compound, symmetry, theory, field gradient Vzz (Sr) [×10²¹ V/m²], field gradient's asymmetry (Sr), quadrupole coupling size (Sr) [MHz], highest NQR line (Sr) [MHz], field gradient Vzz (Ca) [×10²¹ V/m²], field gradient's asymmetry (Ca)
ordered Sr0.5Ca0.5Pt, P-6m2, r2SCAN, 6.38, 0.00, 47.1, 7.85, 2.69, 0.00